r²SCAN+rVV10 run on C₈H₈Cl₂O₆ (P2₁/c, No. 14) finished: NN H–O separation = 0.97 angstrom, NN C–H separation = 1.08 angstrom, NN C–O separation = 1.23 angstrom, C–C nearest-neighbor distance = 1.39 angstrom, NN C–Cl separation = 1.73 angstrom
r²SCAN+rVV10 run on Y₂N (P3̄m1, No. 164) finished: NN Y–N separation = 2.42 angstrom
r²SCAN+rVV10 run on C₁₀H₁₃N₃O₃ (P2₁, No. 4) finished: NN H–N separation = 1.02 angstrom, NN C–H separation = 1.08 angstrom, NN C–O separation = 1.23 angstrom, NN O–N separation = 1.24 angstrom, NN C–N separation = 1.36 angstrom
DFT (r2SCAN) run on MgPd₂Sn₂ (Pmmn, No. 59) finished: NN Pd–Sn separation = 2.74 angstrom, NN Mg–Pd separation = 2.76 angstrom
DFT (r2SCAN) run on YRhAu₂ (I4/mmm, No. 139) finished: Au–Au nearest-neighbor distance = 2.83 angstrom, NN Y–Rh separation = 2.83 angstrom
DFT (r2SCAN) run on BaNi₅Ga₃ (Cmcm, No. 63) finished: NN Ni–Ga separation = 2.32 angstrom, Ni–Ni nearest-neighbor distance = 2.42 angstrom, NN Ba–Ga separation = 3.28 angstrom
DFT (r2SCAN) run on CePa₂Pu₃P₆ (C2/m, No. 12) finished: NN Pa–P separation = 2.81 angstrom, NN Pu–P separation = 2.82 angstrom, NN Ce–P separation = 2.89 angstrom
DFT (r2SCAN) run on La₃Ag₈Al₃ (C2/m, No. 12) finished: NN Ag–Al separation = 2.63 angstrom, NN La–Ag separation = 3.17 angstrom